Calculated properties

We ran r²SCAN on Ir2NdB2 (space group #70) and found that its CIELAB lightness L* is 68, its CIELAB red-green coordinate a* is 0.00, its CIE b* is -5 and its C* (CIELAB color) is 5. We ran r²SCAN on GaAu6Mg2 (space group #136) and found that its CIELAB lightness L* is 90, its CIELAB red-green coordinate a* is 0.00, its CIE b* is 6 and its C* (CIELAB color) is 6.